Formula	Symmetry	System	measured	Functional	Computed electronic energy gap E_g in the G0W0 approximation [eV]
InGa3(BO3)4	P21/c	-	-	G₀W₀@r2SCAN	6.86
cubic BaSnO3	Pm-3m	-	band gap = 2.99 eV (cubic perovskite, single crystal, 297 K, indirect, optical transmission)	G₀W₀@r2SCAN	3.08
defect chalcopyrite ZnAl2Te4	-	against: ZnTe	-	G₀W₀@r2SCAN	2.94